Calculated properties

Crystal  Symmetry  Case  Method  Remark  Result
rhombohedral ZnMn3Cr8S16  #160  -  DFT (r2SCAN)  -  average Bader volume of Zn 13.7 Å3; average Bader volume of Mn 13.9 Å3; average Bader volume of Cr 9.7 Å3; average Bader volume of S 23.7 Å3
LaCdPO  R-3m  -  DFT (r2SCAN)  -  La–O nearest-neighbor distance 2.34 Å; Cd–P nearest-neighbor distance 2.57 Å
orthorhombic BaSrMgBi2  #36  -  r2SCAN+rVV10 and r2SCAN  -  max. thickness-shear k² 13.7 %; maximum effective transverse piezoelectric coefficient e31,f 0.92 C/m2; largest energy harvesting figure of merit e31,f²/ε 5.0 GPa
triclinic Y7Cu3Te12  #1  -  r2SCAN+rVV10 shifted to the HSE06 gap  -  static refractive index n(0) 3.02; ion-clamped dielectric constant 9.14; index of refraction at 589 nm 4.12; birefringence in the long-wavelength limit 0.020; optical birefringence at 589 nm 0.414; direct optical absorption onset E_onset at 1 μm⁻¹ 1.93 eV
tetragonal SrSiP2  #122  n-type carriers  r2SCAN+SOC  -  (S²σ/τ)_max at T = 300 K 28 ×10¹⁰ W/(m K² s); (S²σ/τ)_max at T = 600 K 53 ×10¹⁰ W/(m K² s); (S²σ/τ)_max at T = 900 K 62 ×10¹⁰ W/(m K² s)
Ag2CdZn3Ga2S8  P1  (011) surface, ending in AgS over CdS, from the bulk band edges  DFT (r2SCAN)  -  E_vac − E_VBM 6.14 eV
rhombohedral As16Te3  #166  -  r2SCAN+rVV10  -  density of states at the Fermi level 0.094 per eV per atom
NiAu3Al8  Pm-3m  -  EAM (force field)  -  lowest q = 0 optical phonon frequency ν_opt (minus sign if imaginary) -48.15 1/cm
rhombohedral CaAl3NOF12  #160  -  r2SCAN+rVV10  -  ΔHf -3.36 eV atom⁻¹
hexagonal MoCr2  #194  -  HISS  -  density of states within about 0.4 eV of the Fermi energy 0.678 states/eV per atom
cubic RuIrGaSi  #216  -  DFT (r2SCAN)  -  density of states at the Fermi level 0.14 per eV per atom
orthorhombic TiInBi  #70  -  DFT (r2SCAN)  -  In NQCC (absolute value) 536 MHz; highest nuclear quadrupole resonance frequency of indium 83.3 MHz; Vzz(Bi) -60.3 ×10²¹ V/m²; η of the EFG at Bi 0.60; Bi NQCC (absolute value) 616 MHz; highest nuclear quadrupole resonance frequency of bismuth 99.6 MHz
YZrAl6  P4/mmm  -  r2SCAN with the coupling to phonons  -  electronic heat capacity coefficient γel (r2SCAN functional) 7.31 mJ/(mol K²)
CaYNi4In2  Pmm2  -  DFT (r2SCAN)  -  real part of the relative permittivity at 633 nm -5.9; optical dielectric constant (imaginary part, 633 nm) 19
triclinic ordered In0.5Ga1.5O3  #2  Mg_In defect  r2SCAN with HSE06 band edges  further charges may be stable  acceptor ionization energy (0/-1) 1.36 eV; charge-state transition level (0/-1) under the CBM 2.40 eV
tetragonal CdAs2  #98  -0.75% strain applied along the [110] axis  DFT (r2SCAN)  -  lowest q = 0 optical phonon frequency ν_opt (minus sign if imaginary) 51.25 1/cm
BiGa2RuO8  Cmmm  -  DFT (r2SCAN)  -  energy separation to the next valence band of the same spin 0.12 eV
triclinic N  #2  -0.75% strain applied along the [010] axis  rev-vdW-DF2  -  electron effective mass m* 1.34 mₑ
rhombohedral LaNiO3  #167  -  r2SCAN+U  In frozen waves, with the same functional and other k-points, the mode nearest to the one at 80 cm⁻¹ lies at 66, so that frequency is doubtful  axial strain εa (%) at a volume strain of 1% 0.35; percent change in lattice parameter c per 1% change in volume 0.30
triclinic C10H16MoN6  #2  -  r2SCAN+rVV10  -  hydrogen 1s occupation number per atom 0.6; DOS-weighted average of E − E_VBM over occupied H 1s states -7.18 eV
amorphous Sc0.37Hf0.35Zr0.28O1.51N0.21  -  -  r2SCAN+rVV10  a learned potential made the glass; this method failed its lab check; its conductivities tend to be low  harmonic (Allen-Feldman) thermal conductivity at 100 K 0.436 W/mK; harmonic (Allen-Feldman) thermal conductivity at 150 K 0.630 W/mK; harmonic (Allen-Feldman) thermal conductivity at 200 K 0.771 W/mK; harmonic (Allen-Feldman) thermal conductivity at 250 K 0.870 W/mK; harmonic (Allen-Feldman) thermal conductivity at 400 K 1.02 W/mK; harmonic (Allen-Feldman) thermal conductivity at 500 K 1.07 W/mK
trigonal ordered Mg0.2Zn0.8Se  #156  -  DFT (r2SCAN)  signs depend on the cell's orientation  second harmonic generation (SHG) coefficient d33 -15.8 pm/V; second harmonic generation (SHG) coefficient d31 7.51 pm/V; second harmonic generation (SHG) coefficient d22 -3.13 pm/V
orthorhombic LaYPtAu  #38  -  DFT (r2SCAN)  -  reflectance (λ = 450 nm) 39 %; reflectance (λ = 550 nm) 39 %; reflectance (λ = 633 nm) 50 %; reflectance (λ = 650 nm) 52 %
hexagonal Sr3Ca2As3  #193  -  r2SCANh  the magnetic order is undecided  largest atom-resolved magnetic moment 0.06 Bohr magnetons; saturation magnetization 0.05 T